Na3Ca2TeO6 (C2/m) was studied in r2SCAN, where its magnetic moment per formula unit equals 0.88 μB.
As2 Ce1 Na2 (P-3m1, trigonal) was studied in r2SCAN+rVV10, where its magnetic moment per formula unit equals 0.00 μB.
Mn2SeTe (P-6m2) was studied in TPSS, where its magnetic moment per formula unit equals 0.00 μB.
Within r2SCAN, La2 O5 Si1 (Cmc21, orthorhombic) is found to have a magnetic moment per formula unit of 0.00 μB.
As4 Cu3 Mg3 O16 (P21/c, monoclinic) was studied in r2SCAN+U, where its magnetic moment per formula unit equals 1.00 μB.
Within optB86b-vdW, 2H-TaSe2 (P63/mmc, hexagonal) is found to have a magnetic moment per formula unit of 0.00 μB.
rhombohedral LaCoO3 was studied in r2SCAN, where its magnetic moment per formula unit equals 0.00 μB.
Within mBJ, Mn3 O6 Te1 (R-3, rhombohedral) (remark: not the ground state) is found to have a magnetic moment per formula unit of 15.0 μB.
CsCuMgTe2 (Cmme) was studied in r2SCAN, where its magnetic moment per formula unit equals 0.00 μB.
Within PBE, Sr1 Te3 V1 (P63/mmc, hexagonal) is found to have a magnetic moment per formula unit of 1.22 μB.
ScZrOs2 (Fm-3m) was studied in r2SCAN, where its magnetic moment per formula unit equals 0.00 μB.
Within r2SCAN+U, Mg1 Mn1 O10 Si4 (P4/ncc, tetragonal) is found to have a magnetic moment per formula unit of 0.00 μB.